Calculated properties

tetragonal NiIrCu6 (P4/mmm); PET-OMat-S (machine-learned potential) (remark: without LO-TO splitting); maximum zone-center phonon frequency (no LO-TO splitting) 244 1/cm
tetragonal LiMgInF6 (P42nm); DFT (r2SCAN); energy above the convex hull 11 meV atom⁻¹; atomisation energy per atom 4.46 eV/atom; density 4.10 g/cm³
rhombohedral VMoS2Te2 (R3m); rev-vdW-DF2; magnetization M 0.12 μ_B/atom
In5GaBi (P4/mmm); DFT (r2SCAN); V_zz(Ga) 0.10 ×10²¹ V/m²; η_Q(Ga) 0.00; magnitude of the Ga quadrupole coupling constant 0.401 MHz; highest zero-field quadrupole resonance frequency of the Ga nuclei 0.201 MHz; V_zz(Bi) 1.52 ×10²¹ V/m²; η_Q(Bi) 0.00
PdPt6Zn5 (Immm); DFT (r2SCAN); elastic modulus c11 268 GPa; elastic modulus c12 173 GPa; elastic modulus c13 173 GPa; elastic modulus c22 235 GPa; elastic modulus c23 174 GPa; elastic modulus c33 267 GPa
chalcopyrite magnesium silicon phosphide, holes in the valence band; r2SCAN + SOC; S at carrier concentration 1e+18 cm⁻³ and T = 300 K 431 μV K⁻¹; S at carrier concentration 1e+19 cm⁻³ and T = 300 K 251 μV K⁻¹; S at carrier concentration 1e+20 cm⁻³ and T = 300 K 159 μV K⁻¹; S at carrier concentration 1e+21 cm⁻³ and T = 300 K 103 μV K⁻¹
Sr2Nb2O5N (P4/mmm); DFT (r2SCAN); N(E_F) 0.19 per eV per atom
SrP3 (C2/m), (20-1) surface, ending in Sr over Sr and 6 P, from the bulk band edges; DFT (r2SCAN); surface EA 2.33 eV
monoclinic YScTa2N4O2 (Cm); DFT (LDA) (remark: doubtful: it includes the strain energy of another functional's geometry); enthalpy of formation -2.45 eV/atom
C15 CaPd2 (Fd-3m); DFT (r2SCAN); average volume per atom 18.8 Å3/atom
Rb2Cu2ThSe4 (C2/m); r2SCAN+rVV10; n(Rb 4p) per atom summed over filled states 6.0; barycentre of the filled part of the Rb 4p band referenced to the valence band edge E_v -11.66 eV; n(Cu 3d) per atom summed over filled states 9.8; barycentre of the filled part of the Cu 3d band referenced to the valence band edge E_v -1.93 eV; n(Th 6d) per atom summed over filled states 2.4; n(Th 5f) per atom summed over filled states 0.7
monoclinic MgGeO2(OH)2 (P21); HSE06+D3; average volume per atom 7.6 Å3/atom
tetragonal NbW4 (I4/m); PBEsol+DMFT; maximum long-time d-shell magnetic moment in the paramagnetic phase 0.074 Bohr magnetons; largest instantaneous d-shell magnetic moment 1.698 Bohr magnetons; mass enhancement m*/m 1.015
Ba3SeTe2 (P-3m1); DFT (r2SCAN); a-axis length 4.889 Å; c 12.01 Å; density 4.983 g/cm³; mean nearest-neighbour distance 3.439 Å
rhombohedral InSiS3 (R-3); hybrid DFT (HSE06); computed electronic band gap 2.26 eV
orthorhombic Y6MgCu2 (Immm); DFT (r2SCAN); J_s 0.031 T; spin polarization at E_F -1 %
rhombohedral La2YCu9 (R-3m); DFT (r2SCAN) (remark: metallic, and in good metals electrons carry most of the heat); bulk modulus divided by modulus of rigidity 2.88; longitudinal acoustic velocity 4.23 km/s; S-wave velocity V_S 2.06 km/s; mean acoustic wave velocity 2.31 km/s; θ_D 271 K; minimum phonon thermal conductivity 0.72 W m-1 K-1
AgCoScF6 (P-31c); r2SCAN+U; distance between the nearest scandium and fluorine atoms 2.03 Å; distance between the nearest cobalt and fluorine atoms 2.05 Å; distance between the nearest silver and fluorine atoms 2.46 Å
Th4GeAsTe2 (P2/m); r2SCAN+rVV10; V_zz(Ge) 2.00 ×10²¹ V/m²; η_Q(Ge) 0.20; magnitude of the Ge quadrupole coupling constant 9.49 MHz; highest zero-field quadrupole resonance frequency of the Ge nuclei 1.58 MHz; V_zz(As) 1.77 ×10²¹ V/m²; η_Q(As) 0.34
kagome Fe3Sn2; DFT (r2SCAN); enthalpy of formation 0.07 eV/atom
monoclinic Cd31SnSe24S8 (Cm); HSEsol; computed electronic band gap 0.95 eV
Ca6GaN5 (P63/mcm), interstitial H, in the growth that favours it most; r2SCAN with HSE06 band edges (remark: further charges may be stable); E_form at the VBM (q = +1) -1.16 eV; E_form at the VBM (q = -1) 2.00 eV
monoclinic silver metavanadate (P21/m); DFT (r2SCAN); V_zz(Ag) 5.58 ×10²¹ V/m²; η_Q(Ag) 0.52; V_zz(V) -1.52 ×10²¹ V/m²; η_Q(V) 0.40; magnitude of the V quadrupole coupling constant 1.91 MHz; highest zero-field quadrupole resonance frequency of the V nuclei 0.402 MHz
rhombohedral InAlO3 (R-3); DFT-PBEsol; harmonic average of the effective mass of holes over crystal directions 2.057 m0; shear modulus (VRH average) 90.39 GPa; Young's modulus E in the Hill approximation 235.3 GPa; elastic tensor component C11 351.3 GPa; elastic tensor component C12 152.3 GPa
La2Ir4ZnP3 (P-4m2); DFT (r2SCAN); n(La 5d) per atom summed over filled states 2.3; occupied La 5d band centre relative to E_F -3.44 eV; n(La 4f) per atom summed over filled states 0.2; occupied La 4f band centre relative to E_F -2.32 eV; n(Ir 5d) per atom summed over filled states 7.9; occupied Ir 5d band centre relative to E_F -3.51 eV
orthorhombic Mg2ZrGeN4 (Pmn21); PET-OMat-S (machine-learned potential) (remark: without LO-TO splitting); maximum zone-center phonon frequency (no LO-TO splitting) 720 1/cm
orthorhombic magnesium orthogermanate (Fddd); DFT (r2SCAN); V_zz(Mg) -2.97 ×10²¹ V/m²; η_Q(Mg) 0.07; magnitude of the Mg quadrupole coupling constant 14.3 MHz; highest zero-field quadrupole resonance frequency of the Mg nuclei 4.29 MHz; V_zz(Ge) -6.00 ×10²¹ V/m²; η_Q(Ge) 0.50
cadmium telluride, nearest-neighbor P_Te–V_Cd pair; hybrid DFT (HSE06) (remark: P_Te–v_Cd(+3) can rearrange into a lower defect; P_Te–v_Cd can rearrange into a lower defect; the host may rearrange around P_Te(+1)); association energy (isolated defects minus complex) for (P_Te–V_Cd)^{+3} from P_Te^{+1} + V_Cd^{0} + 2 h⁺ 2.12 eV
hexagonal SrPd3Ag2 (P6/mmm); DFT (r2SCAN); real permittivity ε′ at 633 nm -5.3; ε_2 at 633 nm 17
cubic barium aluminum tantalate (Fm-3m); r2SCAN+D3(BJ)-ATM; lowest q = 0 optical phonon frequency ν_opt (minus sign if imaginary) 142.2 1/cm; orientationally averaged electronic relative permittivity ε_r,∞ 4.317; orientationally averaged refractive index in the long-wavelength limit 2.078; birefringence Δn (n_e − n_o) 0.000
tetragonal Pt2AgGa (P4/mmm); WC (remark: doubtful: it includes the strain energy of another functional's geometry); enthalpy of formation -0.40 eV/atom
tetragonal CuGa2AsS2(001) surface (I-4m2); DFT (r2SCAN); E_surf 0.42 J m⁻²